## MnAgZn6 (P4/mmm, no. 123)
r2SCAN meta-GGA results
remark: metallic, and in good metals electrons carry most of the heat
bulk over shear modulus: 2.94
longitudinal sound speed: 4.22 km/s
transverse sound speed: 2.04 km/s
mean sound speed: 2.30 km/s
Debye temperature: 281 K
minimum lattice thermal conductivity: 0.78 W/(m K)

## SrNiIO6 (C2, no. 5)
r2SCAN meta-GGA results
bulk over shear modulus: 2.14
longitudinal sound speed: 5.73 km/s
transverse sound speed: 3.08 km/s
mean sound speed: 3.44 km/s
Debye temperature: 431 K
minimum lattice thermal conductivity: 1.2 W/(m K)